[DFT (r2SCAN)] Al2GaPdRh2Hf3 in Amm2, #38: mean imaginary dielectric constant ε₂ due to interband transitions at wavelengths of 800 to 2500 nm = 23
[r²SCAN+rVV10] glassy Ge18Te66Se16 (remark: a learned potential made the glass): material density = 5.21 g/cc
[SevenNet-0 (machine-learned potential)] TaLaSrBaO6 in Cm, #8 (remark: doubtful: the cell and its end members may not have kept one structure): ΔH_mix relative to Ba2LaTaO6 (C2/m) and Sr2LaTaO6 (C2/m) = 6.051 meV atom⁻¹
[DFT (r2SCAN)] silver tetraiodomercurate(II) (Ag2HgI4) in I-42m, #121: heat of formation = -0.5 eV/atom